Compound, Symmetry, Method, Conduction-band density-of-states effective mass [m_0], Effective density of states at the conduction band edge at 300 K [per cm³], Spacing of the two lowest CBs [eV], Effective mass (holes) [m_0], m_h* (DOS) [m_0], Effective DOS N_v (T = 300 K) [per cm³]
trigonal Br3Cl3INb3S, #156, r2SCAN+rVV10, 6.4, 4.1e+20, 0.71, 7.8, 14, 1.3e+21